| crystal | symmetry | theory | result |
|---|---|---|---|
| orthorhombic BaLa3Mn4O12 | Pmm2 | r²SCAN+U | energy above hull 0.0 meV/atom; states at Fermi level 0.09 per eV per atom; unenhanced Sommerfeld coefficient 4.0 mJ/(mol K²); density 6.68 g/cm³ |
| triclinic Ba2MgZn5 | P1 | r2SCAN | energy above hull 54 meV/atom; cohesive energy 1.81 eV/atom; states at Fermi level 0.48 per eV per atom; unenhanced Sommerfeld coefficient 9.04 mJ/(mol K²); density 5.18 g/cm³ |